[r2SCAN meta-GGA] MgAg2GeSe3Te in Cm: ⟨d⟩ from the Mg site to its 4 NNs = 2.668 Å